Simulation summary

InNbWN4 [C2] was studied in r2SCAN, where its total spin moment equals 0.00 μB/formula unit.

rock salt NpN was studied in OFR2 (remark: another spin order may be lower), where its total spin moment equals 2.79 μB/formula unit.

Within r2SCAN, Sr$_{5}$Sn$_{2}$Ge [Pbcm, orthorhombic] is found to have a total spin moment of 0.00 μB/formula unit.

CdMnTe$_{2}$ [R3m, rhombohedral] was studied in PBE (remark: not the ground state), where its total spin moment equals 5.0 μB/formula unit.

Within r²SCAN+rVV10, CrPS3 [C2/m] is found to have a total spin moment of 0.00 μB/formula unit.

Within r2SCAN, LiAl$_{3}$SiB$_{2}$O$_{10}$ [P2$_{1}$, monoclinic] is found to have a total spin moment of 0.00 μB/formula unit.

Within r2SCAN, Er$_{2}$CoB$_{6}$ [P4/mbm, tetragonal] (remark: 4f moments left out) is found to have a total spin moment of 0.62 μB/formula unit.

Within rev-vdW-DF2, RbH$_{2}$PO$_{4}$ [P1, triclinic] is found to have a total spin moment of 0.00 μB/formula unit.

Within r²SCAN+rVV10, spinel CdCr2Se4 [Fd-3m] is found to have a total spin moment of 6.00 μB/formula unit.

orthorhombic CrVO4 [Cmcm] was studied in r²SCAN+U, where its total spin moment equals 0.00 μB/formula unit.

Within r²SCAN+rVV10, MgPdF$_{6}$ [P$\bar{1}$, triclinic] is found to have a total spin moment of 0.00 μB/formula unit.

Within optB88-vdW, CaIrO3 [R-3] (remark: other calculations of this phase find no net moment) is found to have a total spin moment of 0.72 μB/formula unit.